Computed values

## barium vanadium sulfide Ba3V2S7 [P6_3]
r2SCAN+rVV10 and PBEsol+U results
k²_max (thickness-shear mode): 1.7 %
highest e_31,f under substrate clamping: 0.36 C m⁻²
maximum harvesting FOM (e_31,f)²/(ε_0ε_r): 0.84 GPa

## copper zinc chloride Cu2ZnCl4 [P-42m]
r2SCAN+D3(BJ) results
lowest zone-center optical phonon frequency (negative if imaginary): 45.51 1/cm
average high-frequency dielectric constant: 3.730
orientationally averaged refractive index in the long-wavelength limit: 1.931